DFT results

compound; space group; method; remark; result; measured
Ca2SnRuO6; P21/c; r2SCAN; -; "gap slope with pressure 0.5 meV/GPa; computed gap slope with log volume -0.09 eV; computed least direct gap slope with log volume 0.29 eV; log moment slope with log volume 0.21; hydrostatic bulk modulus 173 GPa"; -
orthorhombic Sr-Ca-Zn-Bi compound SrCaZnBi2; Cmc2_1; r2SCAN+rVV10; -; "gap slope with pressure -73.5 meV/GPa; computed gap slope with log volume 2.66 eV; computed least direct gap slope with log volume -0.62 eV; hydrostatic bulk modulus 36.2 GPa"; -
tetragonal MgCd4Se5 (magnesium cadmium selenide); I-4; r2SCAN+rVV10; -; "gap slope with pressure 50.0 meV/GPa; computed gap slope with log volume -2.67 eV; computed least direct gap slope with log volume -2.67 eV; hydrostatic bulk modulus 53.3 GPa"; -
rhombohedral Zn3B7O13Cl; R3c; r2SCAN; -; "gap slope with pressure 62.9 meV/GPa; computed gap slope with log volume -9.48 eV; computed least direct gap slope with log volume -9.48 eV; hydrostatic bulk modulus 151 GPa"; -
monoclinic BaMg3TiN4 (barium magnesium titanium nitride); Cm; r2SCAN; -; "gap slope with pressure 8.5 meV/GPa; computed gap slope with log volume -0.96 eV; computed least direct gap slope with log volume -0.81 eV; hydrostatic bulk modulus 112 GPa"; -
monoclinic YCuTe2 (yttrium copper telluride); P2/m; r2SCAN+rVV10; -; "gap slope with pressure -79.1 meV/GPa; computed gap slope with log volume 3.95 eV; computed least direct gap slope with log volume 2.12 eV; hydrostatic bulk modulus 49.9 GPa"; -
Ag3Co(CN)6; P-31m; r2SCAN; -; "gap slope with pressure -234 meV/GPa; computed gap slope with log volume 1.87 eV; computed least direct gap slope with log volume 1.23 eV; hydrostatic bulk modulus 8.0 GPa"; bulk modulus 6.5 GPa
orthorhombic Ba2GeO4; Pna2_1; r2SCAN; -; "gap slope with pressure 111 meV/GPa; computed gap slope with log volume -7.15 eV; computed least direct gap slope with log volume -7.15 eV; hydrostatic bulk modulus 64.5 GPa"; -
garnet W2Nd3Li3O12; -; r2SCAN; 4f levels left out; "gap slope with pressure 19.3 meV/GPa; computed gap slope with log volume -2.61 eV; computed least direct gap slope with log volume -2.81 eV; hydrostatic bulk modulus 135 GPa"; -
orthorhombic LiCs2AsO4; Cmc2_1; r2SCAN; -; "gap slope with pressure 137 meV/GPa; computed gap slope with log volume -4.52 eV; computed least direct gap slope with log volume -4.60 eV; hydrostatic bulk modulus 33.0 GPa"; -
triclinic NaZn(OH)3·3H2O; P-1; r2SCAN+rVV10; -; "gap slope with pressure 61.4 meV/GPa; computed gap slope with log volume -1.83 eV; computed least direct gap slope with log volume -1.86 eV; hydrostatic bulk modulus 29.8 GPa"; -
IrSe2F; C2/m; r2SCAN; -; "gap slope with pressure 1.1 meV/GPa; computed gap slope with log volume -0.09 eV; computed least direct gap slope with log volume 1.46 eV; hydrostatic bulk modulus 78.3 GPa"; -
orthorhombic Nd3TaO7 (neodymium tantalum oxide); C222_1; r2SCAN; 4f levels left out; "gap slope with pressure 3.0 meV/GPa; computed gap slope with log volume -0.40 eV; hydrostatic bulk modulus 132 GPa"; -
rhombohedral HfS2 (hafnium sulfide); R-3m; r2SCAN+rVV10; -; "gap slope with pressure -187 meV/GPa; computed gap slope with log volume 5.26 eV; hydrostatic bulk modulus 28.0 GPa"; HfS2 (P-3m1): bulk modulus 31.9 GPa
hexagonal YF3 (yttrium fluoride); P6_3/m; r2SCAN; -; "gap slope with pressure 43.8 meV/GPa; computed gap slope with log volume -3.23 eV; computed least direct gap slope with log volume -2.62 eV; hydrostatic bulk modulus 73.7 GPa"; -
orthorhombic Rb4P21I; Cmcm; r2SCAN+rVV10; -; "gap slope with pressure -153 meV/GPa; computed gap slope with log volume 2.48 eV; computed least direct gap slope with log volume 1.58 eV; hydrostatic bulk modulus 16.2 GPa"; -
monoclinic SrBiCuS3 (strontium bismuth copper sulfide); P2_1/m; r2SCAN; -; "gap slope with pressure 78.9 meV/GPa; computed gap slope with log volume -4.34 eV; computed least direct gap slope with log volume -4.45 eV; hydrostatic bulk modulus 55.0 GPa"; -
Rb2Si4O9; P63/m; r2SCAN; -; "gap slope with pressure 71.8 meV/GPa; computed gap slope with log volume -7.05 eV; computed least direct gap slope with log volume -6.54 eV; hydrostatic bulk modulus 98.2 GPa"; -
tetragonal SrCr2O7 (strontium chromium oxide); P4_2/nmc; r2SCAN; -; "gap slope with pressure -22.5 meV/GPa; computed gap slope with log volume 0.95 eV; computed least direct gap slope with log volume 0.46 eV; hydrostatic bulk modulus 42.1 GPa"; -